Simulation summary

We ran rigid-ion Morse (force field) on Zr5Sn3O16 [P1] (remark: doubtful: the cell isn't fully relaxed) and found that its volume of the unit cell is 269.8 Å³ and its number of formula units Z is 1.
We ran PBEsol on Zn₂Hg₂CdSe₅ [R3m] and found that its volume of the unit cell (hexagonal axes) is 780.5 Å³ and its number of formula units Z is 3.
We ran r²SCAN+D4 on SbSCl₇ [P-1] and found that its volume of the unit cell is 508.9 Å³, its number of atoms in the cell is 18 and its volume per atom is 28.27 Å³.
When Ga₃B₃N₅As [P3m1] is calculated with rev-vdW-DF2, the volume of the unit cell is 121.7 Å³ and the number of atoms in the cell is 12.